Calculations on D022 Al3V with PBEsol+DMFT yield a highest long-lived on-site d-electron moment in the paramagnetic (PM) phase of 0.176 Bohr magnetons, a largest instantaneous d-electron local moment of 1.846 Bohr magnetons and a mass enhancement factor of 1.264.
With PBEsol+DMFT, we obtain for PdPt4FeAs (No. 123) (lattice parameters set to FePt4PdP values) a highest long-lived on-site d-electron moment in the paramagnetic (PM) phase of 3.012 Bohr magnetons and a largest instantaneous d-electron local moment of 3.126 Bohr magnetons.